Simulation summary

According to r2SCAN with HSE06 band edges, a lithium-on-zinc substitution in Zn2AlO2N (Cmc2_1) (reservoirs: phases into which the host would decompose) (remark: further charges may be stable) has a formation energy at the VBM for charge state 0 of 1.91 eV and a formation energy at the VBM for charge state -1 of 3.56 eV. At the r2SCAN with HSE06 band edges level, a lithium-on-magnesium substitution in CuMg2AlSe4 (I-42m) (growth conditions giving the lowest defect formation energy) shows a formation energy at the VBM for charge state 0 of 0.57 eV and a formation energy at the VBM for charge state -1 of 1.47 eV.